With r2SCAN, we obtain for a (1 0 0) slab of sodium palladium boride NaPd3B (#221) a r2SCAN E_ads(H2S, molecular) of -0.64 eV.